DFT results

formula	space group	case	theory	remark	(+/0) CTL below the CBM [eV]
IGZO	R3m, No. 160	gold in an interstitial position	r²SCAN with HSE06 band edges	further charges may be stable	0.03